Simulation summary

MACE-MPA-0 (machine-learned potential) predicts that rhombohedral CdGeO6SnZn [R3] has a cell volume V (hexagonal axes) of 356.2 Å³ and a number of atoms in the cell of 30. DFT-PBEsol predicts that tetragonal AgClCs2F5In [I4mm] has a unit cell volume of 406.3 Å³ and a number of formula units Z of 2.